Ca5GaBi6 (C2/m) by r2SCAN+rVV10 -> unscreened plasma energy of free electrons 4.95 eV, least unscreened plasma energy over polarisations 1.93 eV, lowest plasmon 11.73 eV, plasmonic quality −ε1/ε2 at 633 nm 0.25, sunlight absorbed by an opaque piece 35 %, daylight through a 10 nm film 35 %
CrMnAs (F-43m) by r²SCAN -> unscreened plasma energy of free electrons 4.37 eV, lowest plasmon 16.12 eV, sunlight absorbed by an opaque piece 54 %, daylight through a 10 nm film 36 %, mean interband ε2 from 800 to 2500 nm 12